Calculations on Ca(AsF6)(BF4) (Pnma) with DFT-r2SCAN yield a shortest B–F bond length of 1.39 angstrom, a shortest As–F bond length of 1.71 angstrom and a shortest Ca–F bond length of 2.31 angstrom.
With DFT-r2SCAN, we obtain for orthorhombic Zr$_{3}$SiO (Cmcm) a shortest Zr–O bond length of 2.22 angstrom and a shortest Zr–Si bond length of 2.70 angstrom.
With DFT-r2SCAN, we obtain for monoclinic NaSm(SeO$_{3}$)(SeO$_{4}$) (P2$_{1}$/c) a shortest Se–O bond length of 1.63 angstrom, a shortest Na–O bond length of 2.34 angstrom and a shortest Sm–O bond length of 2.40 angstrom.
Calculations on tetragonal SrCaBi$_{6}$ (P4/mmm) with r2SCAN+rVV10 yield a shortest Bi–Bi distance of 3.48 angstrom, a shortest Ca–Bi bond length of 3.48 angstrom and a shortest Sr–Bi bond length of 3.53 angstrom.
Calculations on orthorhombic Ba$_{2}$Mg$_{5}$Ag$_{3}$ (Ibam) with DFT-r2SCAN yield a shortest Mg–Ag bond length of 2.79 angstrom and a shortest Ba–Ag bond length of 3.56 angstrom.
Calculations on monoclinic Y$_{2}$Ag$_{2}$Te$_{3}$Se (Cm) with r2SCAN+rVV10 yield a shortest Ag–Te bond length of 2.83 angstrom and a shortest Y–Se bond length of 2.83 angstrom.
Calculations on orthorhombic Ta$_{2}$NiTe$_{5}$ (Cmcm) with r2SCAN+rVV10 yield a shortest Ni–Te bond length of 2.51 angstrom and a shortest Ta–Te bond length of 2.73 angstrom.
With DFT-r2SCAN, we obtain for orthorhombic indium oxide fluoride (Fddd) a shortest In–F bond length of 2.14 angstrom and a shortest In–O bond length of 2.15 angstrom.
With r2SCAN+rVV10, we obtain for K2LiPa3S8 (Cm) a shortest Pa–S bond length of 2.64 angstrom, a shortest Li–S bond length of 2.65 angstrom and a shortest K–S bond length of 3.16 angstrom.
With DFT-r2SCAN, we obtain for trigonal In$_{2}$GeF$_{6}$ (P$\bar{3}$m1) a shortest Ge–F bond length of 1.81 angstrom and a shortest In–F bond length of 2.95 angstrom.
With r2SCAN+rVV10, we obtain for CsInTe2 (C2/c) a shortest In–Te bond length of 2.78 angstrom and a shortest Cs–Te bond length of 3.78 angstrom.
Calculations on rhombohedral Ba$_{2}$Pt$_{3}$O$_{8}$ (R$\bar{3}$m) with DFT-r2SCAN yield a shortest Pt–O bond length of 2.03 angstrom and a shortest Ba–O bond length of 2.51 angstrom.
Calculations on Bi2ZnPdO6 (R3) with DFT-r2SCAN yield a shortest Pd–O bond length of 2.01 angstrom, a shortest Zn–O bond length of 2.01 angstrom and a shortest Bi–O bond length of 2.31 angstrom.
Calculations on tetragonal LaCrFeP$_{2}$ (I$\bar{4}$m2) with DFT-r2SCAN yield a shortest Cr–P bond length of 2.30 angstrom, a shortest Fe–P bond length of 2.30 angstrom and a shortest La–P bond length of 3.14 angstrom.
With r2SCAN+rVV10, we obtain for tetragonal C$_{12}$H$_{8}$CdN$_{2}$O$_{4}$S (P$\bar{4}$2$_{1}$m) a shortest H–C bond length of 1.08 angstrom, a shortest C–C distance of 1.21 angstrom, a shortest N–C bond length of 1.34 angstrom, a shortest O–S bond length of 1.48 angstrom and a shortest Cd–O bond length of 2.28 angstrom.
With DFT-r2SCAN, we obtain for Er3GaS6 (Cmc21) a shortest Ga–S bond length of 2.26 angstrom and a shortest Er–S bond length of 2.64 angstrom.